DFT results

crystalline Mo3WC4/amorphous HfSiO4 interface, with 4.5 O/nm² at the interface
functional: r²SCAN
remark: a learned potential made the glass
work function of the separated electrode: 5.413 eV

Zr3Mo on amorphous ZrO2
functional: r²SCAN
remark: a learned potential made the glass
work function of the separated electrode: 3.502 eV
rigid work of separation: 3.956 J/m²

crystalline IrPt/amorphous ZrO2 interface, with 7 O/nm² at the interface
functional: r²SCAN
remark: a learned potential made the glass
work function of the separated electrode: 6.744 eV
rigid work of separation: 1.984 J/m²

crystalline Zr3Sc/amorphous Al2O3 interface, with 7 O/nm² at the interface
functional: r²SCAN
remark: a learned potential made the glass
work function of the separated electrode: 3.289 eV
rigid work of separation: 2.653 J/m²

crystalline Ru3Ta on amorphous Al2O3 with 4.5 O/nm² between them
functional: r²SCAN
remark: a learned potential made the glass
work function of the separated electrode: 5.179 eV
rigid work of separation: 2.044 J/m²

largely disordered W3La/amorphous HfO2 interface
functional: r²SCAN
remark: a learned potential made the glass
work function of the separated electrode: 2.777 eV
rigid work of separation: 3.368 J/m²